Task: estimate the r2SCAN+U result for Ra2SrNpO6 (P21/c).
Answer: electrons per atom (filled shells, Np 6d) 1.8, band centre from the valence band top (filled shells, Np 6d) -2.67 eV, electrons per atom (filled shells, Np 5f) 3.6, band centre from the valence band top (filled shells, Np 5f) -1.08 eV, electrons per atom (filled shells, O 2p) 4.9 and band centre from the valence band top (filled shells, O 2p) -1.55 eV

Task: estimate the r²SCAN result for TlInCr2O8·2H2O (C2/m).
Answer: field gradient Vzz (Tl) -11.3 ×10²¹ V/m², field gradient's asymmetry (Tl) 0.06, field gradient Vzz (In) 4.35 ×10²¹ V/m², field gradient's asymmetry (In) 0.73, quadrupole coupling size (In) 81.2 MHz and highest NQR line (In) 12.9 MHz

Task: estimate the r2SCAN+rVV10 result for Cs2La2PaSe6 (C2/m).
Answer: energy above hull 23 meV/atom, cohesive energy 4.97 eV/atom, density 4.99 g/cm³ and formation energy with spin-orbit coupling -1.964 eV/atom

Task: estimate the r²SCAN result for Pa(SO4)2Cl (P-3m1).
Answer: field gradient Vzz (Pa) 46.5 ×10²¹ V/m², field gradient's asymmetry (Pa) 0.00, field gradient Vzz (S) -5.20 ×10²¹ V/m², field gradient's asymmetry (S) 0.00, quadrupole coupling size (S) 8.73 MHz and highest NQR line (S) 4.37 MHz

Task: estimate the HSE06 + SOC result for holes in InGa7As8 (F-43m).
Answer: Seebeck coefficient at 600 K (doping 1e+18 per cm³) 548 μV/K, Seebeck coefficient at 600 K (doping 1e+19 per cm³) 352 μV/K, Seebeck coefficient at 600 K (doping 1e+20 per cm³) 178 μV/K and Seebeck coefficient at 600 K (doping 1e+21 per cm³) 72 μV/K

Q: What does r²SCAN give for Sc2Si (P-62m) (remark: metallic, and in good metals electrons carry most of the heat)?
A: The bulk over shear modulus is 1.62, the longitudinal sound speed is 6.98 km/s, the transverse sound speed is 4.06 km/s, the mean sound speed is 4.50 km/s, the Debye temperature is 491 K and the minimum lattice thermal conductivity is 1.1 W/(m K).

Task: estimate the r²SCAN result for Ca2Au2Al6Si3 (I4mm).
Answer: nearest neighbours (Si–Si) 2.41 Å, nearest neighbours (Au–Si) 2.47 Å, nearest neighbours (Au–Al) 2.54 Å, nearest neighbours (Al–Si) 2.55 Å, nearest neighbours (Ca–Si) 3.18 Å and nearest neighbours (Ca–Au) 3.22 Å

Task: estimate the r2SCAN with HSE06 band edges result for V on Hf's site in KHfS2F (P21/m).
Answer: transition level above valence band (+1/0) 0.79 eV, transition level below conduction band (+1/0) 1.96 eV, transition level above valence band (0/-1) 1.45 eV, transition level below conduction band (0/-1) 1.30 eV and transition level above valence band (-1/-2) 2.71 eV

Q: What does PBEsol give for BaFePtP2 (F222)?
A: The density of states within about 0.4 eV of the Fermi level is 0.657 states/eV per atom, the shear modulus (Hill average) is 38.68 GPa, the Young's modulus (Hill average) is 98.88 GPa, the highest zone-centre vibration of the computed cell is 392.8 cm⁻¹, the largest spin moment on one atom is 1.496 μB and the Poisson's ratio (Hill average) is 0.278.

Task: estimate the HSE06 + SOC result for positive charge carriers (holes) in BaLaAgS3 (Cmcm).
Answer: Seebeck coefficient at 900 K (doping 1e+18 per cm³) 744 μV/K, Seebeck coefficient at 900 K (doping 1e+19 per cm³) 545 μV/K, Seebeck coefficient at 900 K (doping 1e+20 per cm³) 349 μV/K and Seebeck coefficient at 900 K (doping 1e+21 per cm³) 167 μV/K

Q: What does r²SCAN give for TaNb2W (Fm-3m)?
A: The volume is 17 Å³/atom.

Q: What does r²SCAN give for a (10-10)-oriented Ni3Au2CuSn6 surface (P-31m) (slab thickness = 6.1 Å)?
A: The mean distance to the nearest neighbour is 2.568 Å, the distance between the film's outermost nuclei is 3.889 Å and the shortest distance between two atoms is 2.506 Å.